Calculated properties

1. wurtzite-derived Mg<sub>2</sub>PN<sub>3</sub>, +2% biaxial strain in the (100) plane, other dimensions held: r2SCAN meta-GGA lowest ω<sub>opt</sub>(Γ) (< 0 if imaginary) 232.4 1/cm, average high-frequency dielectric constant 4.015, orientationally averaged refractive index in the long-wavelength limit 2.004